{"formula": "Ti2PtAuAl2", "sg": "P-6m2", "xc": "r2SCAN", "site-resolved magnetic moment (Ti) [μB]": 0.64, "site-resolved magnetic moment (Pt) [μB]": 0.04, "site-resolved magnetic moment (Au) [μB]": 0.03}